Calculated properties

Formula, Space group, System, Functional, Calculated energy band gap [eV]
AlBN2, "P-4m2, #115", "biaxial ε_∥ = -2%, (110) plane", HSE06@PBE, 4.27
Au2Be3, "I4/mmm, #139", -, r²SCAN, 0.00